| formula | space group | theory | remark | E$_{mix}$ (ref. GaP and AlP, both F$\bar{4}$3m) [meV/atom] |
|---|---|---|---|---|
| AlGaP2 | P-4m2 | WC | doubtful: it includes the strain energy of another functional's geometry | 3.781 |